Calculated properties

Q: What does DFT (r2SCAN) give for Lu2Ir3Ga [R-3m]?
A: The unit cell volume (hexagonal axes, Z = 3) is 310.4 Å³.

Q: What does vdW-DF-cx give for SnPtYLi [F-43m, no. 216]?
A: The cell volume V (16 atoms) is 299.6 Å³ and the volume per atom is 18.72 Å³.